* Al₂Cu₃La (Cmmm): phonons alone in r2SCAN, at 300 K electron MFP at 300 K from r²SCAN 9.0 nm
* Zn₄CuCa (P-6m2): phonons alone in r2SCAN, at 300 K electron MFP at 300 K from r²SCAN 7.5 nm